DFT-r2SCAN gives ScInSe2 (R-3m) a density ρ of 5.17 g/cm³ and a cohesive energy E_c of 4.23 eV per atom.
r2SCAN+rVV10 gives KHoTe4 (No. 125) a density ρ of 5.96 g/cm³ and a signed distance to the hull of all other phases (positive above) of 6 meV/atom.